| Formula | Symmetry | Functional | Result |
|---|---|---|---|
| rock-salt TaC | Fm-3m | DFT-LDA | conventional cell volume 86.00 Å³; number of formula units Z 4; volume per atom 10.75 Å³ |
| TaNb₂V₃Mn₆ | Cmmm | HSE06 hybrid DFT | volume of the conventional unit cell 307.8 Å³; number of formula units Z 2 |
| cesium tetrafluoroarsenate(III) (CsAsF₄) | C2 | PET-MAD-S 1.6 (machine-learned potential) | cell volume 255.1 Å³; number of formula units Z 2 |
| Li₂HgSnS₂Te₂ | C2 | r2SCAN meta-GGA | cell volume 442.4 Å³; number of atoms in the cell 16 |